* MoCs2O2S2 (space group C2/c): SevenNet-l3i5 (machine-learned potential) unit cell volume (Z = 4) 887.9 Å³, volume per atom 31.71 Å³
* Bi2NiZn (space group P-3m1): vdW-DF-C09 unit cell volume (Z = 1) 86.18 Å³, volume per atom 21.55 Å³
* AuSn2 (space group Pnnm): PET-MAD-S 1.6 (machine-learned potential) (remark: doubtful: it relaxed to a cell whose proportions differ from the given one's by over 8%) conventional cell volume 154.2 Å³, number of atoms in the cell 6
* TiVZn6 (space group P4/mmm): PBE+D3(BJ) cell volume (Z = 1) 110.4 Å³
* ordered PbZr0.5Ti0.5O3 (space group Pmm2): MACE-MPA-0+D3(BJ) (machine-learned potential) unit cell volume (10 atoms) 140.3 Å³
* rammelsbergite (NiAs2) (space group Pnnm): MACE-MPA-0 (machine-learned potential) cell volume V (Z = 2) 99.78 Å³
* SeO2 (space group P2_12_12_1): DFT (PBEsol) cell volume V (12 atoms) 178.0 Å³
* Al3RhRu2 (space group Cmmm): BLYP conventional cell volume 168.4 Å³, number of atoms in the cell 12
* Pt3Li2B (space group P4_332): RPBE unit cell volume 325.4 Å³, number of atoms in the cell 24, volume per atom 13.56 Å³
* D022 Al3Ti: DFT (PBEsol) cell volume 124.6 Å³, number of formula units Z 2, volume per atom 15.57 Å³
* La2BaSb4 (space group R-3m): DFT (r2SCAN) unit cell volume (hexagonal axes) 768.8 Å³, number of atoms in the cell 21
* AlSe (space group R-3m): r2SCAN+D3(BJ) conventional cell volume (hexagonal axes) 300.0 Å³, number of atoms in the cell 12
* LaN2 (space group C2/c): rev-vdW-DF2 volume of the conventional unit cell 173.5 Å³, number of formula units Z 4
* Cs2NaCoC6N6 (space group Fm-3m): DFT (PBEsol) unit cell volume (Z = 4) 1276 Å³
* Bi3SmO6 (space group R3): DFT (r2SCAN) cell volume V (hexagonal axes, 30 atoms) 486.9 Å³
* wurtz-kesterite ZnCu2SiS4: r2SCAN+rVV10 unit cell volume (16 atoms) 283.7 Å³